Calculated properties

| formula | space group | functional | electronic permittivity | ionic permittivity | refractive index | birefringence | reflectance below the gap | electronic polarisability [Å³ per formula unit] |
|---|---|---|---|---|---|---|---|---|
| rhombohedral HfNI | R3̄m | r²SCAN and r²SCAN+rVV10 | 6.35 | 4.64 | 2.52 | 0.223 | 0.186 | 9.45 |
| orthorhombic CsNa₃P₄O₁₂·4H₂O | Imm2 | r2SCAN | 2.20 | 3.14 | 1.48 | 0.017 | 0.038 | 26.5 |